Calculated properties

Q: What does r²SCAN give for aluminum zirconium titanium oxide (Al4ZrTi2O12) [R-3]?
A: The volume of the conventional unit cell (hexagonal axes) is 556.9 Å³ and the number of atoms in the cell is 57.

Task: estimate the r2SCAN+rVV10 result for scandium aluminum zirconium selenide (ScAlZrSe5) [C2/m].
Answer: conventional cell volume (Z = 4) 805.8 Å³

Task: estimate the HSE result for magnesium cadmium zinc selenide (MgCdZnSe3) [Imm2].
Answer: conventional cell volume (Z = 2) 313.2 Å³

Q: What does r2SCAN+rVV10 give for Ge2Sb2Se5 [P-3m1]?
A: The unit cell volume (Z = 1) is 223.8 Å³.

Task: estimate the r2SCAN+rVV10 result for GaB2Sb2P [Amm2].
Answer: cell volume 463.5 Å³ and number of atoms in the cell 24

Task: estimate the r²SCAN result for wurtzite cadmium(II) sulfide [P63mc].
Answer: volume of the conventional unit cell 101.4 Å³, number of atoms in the cell 4 and volume per atom 25.35 Å³

Task: estimate the HSE result for ZnGeAsP [Pmc21].
Answer: conventional cell volume (Z = 2) 171.0 Å³

Task: estimate the GGA-PBE result for Ta2O5 (tantalum(V) oxide) [Cmmm].
Answer: cell volume V 197.9 Å³ and number of formula units Z 2